Computed values

1. Sc2RhIn8 in P4/mmm: DFT (r2SCAN) ΔEf -0.44 eV per atom
2. Cu2CoSn in #216: SevenNet-0 (machine-learned potential) V/N 13.8 A^3/atom
3. RbBaAs3 in #12: r²SCAN+rVV10 b-axis electron effective mass 0.59 m_0, conduction-band effective mass at 9° from the c axis 0.78 m_0, conduction-band effective mass 9° off the bc-plane normal 2.9 m_0
4. Na3CuO3 in #136: DFT (r2SCAN) energy offset between the first and second valence bands 0.00 eV
5. Ag2SnSeS2 in #36, electron carriers: r²SCAN+SOC (remark: The undoped crystal's own electrons and holes change the coefficient by 10 μV/K or more up to 10¹⁸ per cm³ at 600 K and up to 10¹⁹ at 900 K, and the second set's often at heavier doping and lower temperature too. Those values hang on the gap, and on giving electrons and holes the same relaxation time. r2SCAN usually makes a gap too narrow. HSE06 gives these bands a gap of 1.04 eV) maximum PF/τ at room temperature 1.2 ×10¹⁰ W/(m K² s), maximum PF/τ at 600 K 3.3 ×10¹⁰ W/(m K² s), maximum PF/τ at 900 K 5.9 ×10¹⁰ W/(m K² s)
6. Y4MnN5 in #87: DFT (r2SCAN) ΔEf -1.56 eV per atom
7. NaNb3Te4O16 in #11: DFT (r2SCAN) per-atom electron population of the occupied O(2p) states 4.9, occupied O 2p band center relative to the valence band maximum -2.82 eV
8. K2ZnSn in #63: DFT (r2SCAN) per-atom electron population of the occupied Sn(5p) states 4.0, occupied Sn 5p band center relative to the valence band maximum -1.25 eV
9. TiV4Si3 in #140: DFT (r2SCAN) product of resistivity and electron mean free path along the least favourable axis 26.3 ×10⁻¹⁶ Ω m²
10. ZnGaAlSe4 in #82, at 600 kelvin: DFT (r2SCAN) ω at 50% κph accumulation (100 nm grains) 51 cm⁻¹, ω at 90% κph accumulation (100 nm grains) 89 cm⁻¹
11. Im-3m Li(100) on I4/mcm Mo5Si3(100): r²SCAN+rVV10 ideal work of separation 2.22 J/m^2, shortest nearest-neighbour distance across the interface 2.47 Å, contact potential -1.13 eV
12. ZnIn2O4 in #62, at 600 kelvin: DFT (r2SCAN) a-axis lattice thermal conductivity of a single 100 nm grain 2.3 W/m·K, lattice thermal conductivity κL of an individual 100 nm crystallite along the b axis 3.8 W/m·K, intragrain lattice thermal conductivity along c for a grain size of 100 nm 1.7 W/m·K
13. Cs2LiEuCl6 in Fm-3m: r²SCAN+rVV10 V/N 28.6 A^3/atom
14. YMgAlSe4 in #74, selenium vacancy (V_Se), Wyckoff position 8i (0.24, 0.25, 1.0): DD-RSH-CAM (remark: further charges may be stable) trap level Et − Ev (2+/+) 1.66 eV, trap depth Ec − Et (2+/+) 0.09 eV, trap level Et − Ev (+/0) 1.73 eV, donor ionization energy (+/0) 0.02 eV
15. KSb2Se4 in #2: hybrid DFT (HSE06) theoretical energy band gap 1.61 eV
16. CsMgSiTe3 in #162: hybrid DFT (HSE06) theoretical minimum vertical gap between the valence and conduction bands 2.56 eV, theoretical electronic band gap Eg with SOC included 2.49 eV